First-principles data

[HSE06+D3] Tl10Se4S (P4/n): volume = 29.3 Å³ per atom
[r2SCAN] anhydrite (CaSO4) (Cmcm), (001) facet, O termination above CaSO2, from the bulk band edges: surface ionization energy = 7.74 eV
[r2SCAN+U+rVV10] Mn3ICl7 (Cm): sizes of spin moments (with spin-orbit coupling, I) = 0.18 μB, net spin moment (with spin-orbit coupling) = 5.04 μB per formula unit
[r2SCAN] NaLi2LaCl6 (R3): formation energy = -2.31 eV per atom
[r2SCAN+rVV10] glassy La2O3–TeO2 (33.3 mol% La2O3, 66.7 mol% TeO2) (remark: a learned potential made the glass): density = 5.677 g/cm³, Young's modulus = 50.382 GPa, mean coordination of the cations = 5.556, mean bond length = 2.326 Å, formation energy = -2.409 eV/atom
[r2SCAN with spin–orbit coupling] Sr2AgAuO4 (C2/m): undoped Seebeck coefficient (best conducting, 900 K) = -493 μV/K, undoped Seebeck coefficient (second, 900 K) = 512 μV/K, undoped Seebeck coefficient (third, 900 K) = 324 μV/K
[r2SCAN+rVV10 with HSE06 band edges] Cmcm InPO4(001) on P63/mmc MoSe2(0001): valence offset (film less substrate) = -0.606 eV, conduction offset (film less substrate) = 2.52 eV
[r2SCAN] K6Ta3Nb3O12(BO3)4 (Pm): bulk modulus = 147 GPa
[r2SCAN] Sc2AsTe (P6_3/mmc): quadrupole coupling size (As) = 11.2 MHz, highest NQR line (As) = 5.61 MHz, field gradient Vzz (Te) = 2.82 ×10²¹ V/m², field gradient's asymmetry (Te) = 0.00
[HSE06 with r2SCAN's spin-orbit shift] MoSSe/W0.5Mo0.5Se2 heterobilayer: calculated lower sheet's gap = 1.76 eV, calculated upper sheet's gap = 1.94 eV
[r2SCAN] Nd2Zr2O7 (Fd-3m): electron Frohlich coupling = 2.52, electron polaron binding = 181 meV, electron polaron mass = 1.4 m_e, mean longitudinal polar phonon = 69 meV
[r2SCAN+rVV10] C11H14N4 (P-1): energy above hull = 170 meV/atom, cohesive energy = 4.77 eV/atom, density = 1.37 g/cm³
[LDA] Sr2ZrPdO6 (Fm-3m): static dielectric constant = 28.8
[r2SCAN] Rb4CaZn3F12 (Im-3m): mean Bader charge (Rb) = 0.90 e, mean Bader charge (Ca) = 1.65 e, mean Bader charge (Zn) = 1.51 e, mean Bader charge (F) = -0.82 e
[r2SCAN with HSE06 band edges] a-ZrO2 covered by Ag (remark: a learned potential made the glass; doubtful): hole barrier = 3.86 eV
[QSGW with the vertex] rock salt BaSe (Fm-3m), structure relaxed with r2SCAN+rVV10: calculated band gap = 3.73 eV; vs measured: band gap = 3.42 eV (NaCl structure, 2 K, indirect, X-Gamma)